Simulation summary

## Sn2Pt4YCa [P-6m2]
PBEsol results
lowest ω_opt(Γ) (< 0 if imaginary): 54.89 cm-1